Calculated properties

SrAgSCl in R-3m by r2SCAN+rVV10 => energy above the ground-state hull 43 meV per atom, cohesive energy E$_c$ 4.09 eV atom⁻¹, crystallographic density D$_x$ 4.40 g/cm^3
NaGaUCl$_6$ in P-31c by r2SCAN+U => energy above the ground-state hull 121 meV per atom, crystallographic density D$_x$ 3.31 g/cm^3
HgH$_4$TeO$_6$ in Pna2$_1$ by r2SCAN+rVV10 => energy above the ground-state hull 0.0 meV per atom, cohesive energy E$_c$ 3.46 eV atom⁻¹, crystallographic density D$_x$ 5.61 g/cm^3, formation energy E$_f$ calculated with spin–orbit coupling (SOC) -0.980 eV atom⁻¹
Zn$_2$SnSiAs$_4$ in I-42m by r2SCAN => energy above the ground-state hull 15 meV per atom, cohesive energy E$_c$ 3.05 eV atom⁻¹, crystallographic density D$_x$ 5.16 g/cm^3, formation energy E$_f$ calculated with spin–orbit coupling (SOC) -0.255 eV atom⁻¹
BaSi$_4$O$_9$ in P-6c2 by r2SCAN => energy above the ground-state hull 9 meV per atom, cohesive energy E$_c$ 6.41 eV atom⁻¹, crystallographic density D$_x$ 3.80 g/cm^3
C$_{18}$H$_{26}$CuN$_4$O$_4$ in P-1 by r2SCAN+rVV10 => energy above the ground-state hull 159 meV per atom, cohesive energy E$_c$ 4.65 eV atom⁻¹, crystallographic density D$_x$ 1.55 g/cm^3
germanium(II) fluoride in P2$_1$2$_1$2$_1$ by r2SCAN+rVV10 => energy above the ground-state hull 21 meV per atom, cohesive energy E$_c$ 4.15 eV atom⁻¹, crystallographic density D$_x$ 4.02 g/cm^3; vs measured: cohesive energy = 4.19 eV per atom (heats of formation), density = 3.64 g/cm³ (orthorhombic, 298 K)
TlPu(CO$_3$)$_2$ in C2/c by r2SCAN => energy above the ground-state hull 0.0 meV per atom, cohesive energy E$_c$ 5.74 eV atom⁻¹, crystallographic density D$_x$ 6.55 g/cm^3, formation energy E$_f$ calculated with spin–orbit coupling (SOC) -1.945 eV atom⁻¹
LaPr$_2$SmO$_4$Se$_3$ in Amm2 by r2SCAN (remark: 4f levels left out) => energy above the ground-state hull 0.0 meV per atom, crystallographic density D$_x$ 6.46 g/cm^3
germanium(IV) selenide in Fdd2 by r2SCAN+rVV10 => energy above the ground-state hull 11 meV per atom, cohesive energy E$_c$ 3.44 eV atom⁻¹, crystallographic density D$_x$ 4.38 g/cm^3; vs measured: GeSe2 (amorphous): density = 4.22 g/cm³; GeSe2 (phase not stated): cohesive energy = 3.14 eV per atom (heats of formation)
beryllium dihydroxide in P4$_1$2$_1$2 by r2SCAN => energy above the ground-state hull 15 meV per atom, cohesive energy E$_c$ 4.64 eV atom⁻¹, crystallographic density D$_x$ 2.12 g/cm^3; vs measured: Be(OH)2 (P212121): cohesive energy = 517.98 kcal/mol (single crystal, atomization enthalpy at 298.15 K); Be(OH)2 (behoite, β, P212121): density = 1924 kg/m³, or 1.924 g/cm³ (298 K)
Ca$_2$Ag$_2$F$_7$ in C2/m by r2SCAN => energy above the ground-state hull 149 meV per atom, cohesive energy E$_c$ 4.20 eV atom⁻¹, crystallographic density D$_x$ 3.46 g/cm^3
dipotassium tetrabromozincate in P2$_1$/m by r2SCAN+rVV10 => energy above the ground-state hull 0.0 meV per atom, cohesive energy E$_c$ 2.95 eV atom⁻¹, crystallographic density D$_x$ 3.44 g/cm^3
Rb$_3$Sc$_2$F$_9$ in R-3c by r2SCAN => energy above the ground-state hull 35 meV per atom, cohesive energy E$_c$ 5.05 eV atom⁻¹, crystallographic density D$_x$ 3.67 g/cm^3
AgGaTe$_3$ in C2/c by r2SCAN+rVV10 => energy above the ground-state hull 88 meV per atom, cohesive energy E$_c$ 2.90 eV atom⁻¹, crystallographic density D$_x$ 6.53 g/cm^3, formation energy E$_f$ calculated with spin–orbit coupling (SOC) -0.147 eV atom⁻¹
Rb$_4$B$_9$S$_9$ in P-1 by r2SCAN => energy above the ground-state hull 0.0 meV per atom, cohesive energy E$_c$ 4.76 eV atom⁻¹, crystallographic density D$_x$ 2.43 g/cm^3
Cm$_6$WO$_{12}$ in R-3 by r2SCAN => energy above the ground-state hull 0.0 meV per atom, cohesive energy E$_c$ 6.75 eV atom⁻¹, crystallographic density D$_x$ 10.96 g/cm^3, total magnetic moment 0.00 μB per formula unit, formation energy E$_f$ calculated with spin–orbit coupling (SOC) -3.315 eV atom⁻¹
Rb$_3$CePu$_2$Te$_6$ in C2/m by r2SCAN+rVV10 => energy above the ground-state hull 0.0 meV per atom, cohesive energy E$_c$ 3.97 eV atom⁻¹, crystallographic density D$_x$ 5.86 g/cm^3
Ba3ScAl2O8 in C2/m by r2SCAN => energy above the ground-state hull 53 meV per atom, cohesive energy E$_c$ 6.02 eV atom⁻¹, crystallographic density D$_x$ 5.05 g/cm^3
Np$_2$OF$_8$ in Immm by r2SCAN+rVV10 => energy above the ground-state hull 127 meV per atom, cohesive energy E$_c$ 5.31 eV atom⁻¹, crystallographic density D$_x$ 5.59 g/cm^3, formation energy E$_f$ calculated with spin–orbit coupling (SOC) -3.542 eV atom⁻¹
CuZnF$_5$ in C2/c by r2SCAN => energy above the ground-state hull 41 meV per atom, cohesive energy E$_c$ 3.41 eV atom⁻¹, crystallographic density D$_x$ 4.52 g/cm^3
CdIn2Br4 in Pbam by r2SCAN+rVV10 => energy above the ground-state hull 21 meV per atom, cohesive energy E$_c$ 2.65 eV atom⁻¹, crystallographic density D$_x$ 4.92 g/cm^3
BeMnPaO$_5$ in C2/c by r2SCAN+U => energy above the ground-state hull 75 meV per atom, crystallographic density D$_x$ 7.06 g/cm^3, formation energy E$_f$ calculated with spin–orbit coupling (SOC) -3.064 eV atom⁻¹
rubidium tetraiodozincate in P2$_1$/m by r2SCAN+rVV10 => energy above the ground-state hull 0.0 meV per atom, cohesive energy E$_c$ 2.61 eV atom⁻¹, crystallographic density D$_x$ 4.19 g/cm^3, formation energy E$_f$ calculated with spin–orbit coupling (SOC) -1.286 eV atom⁻¹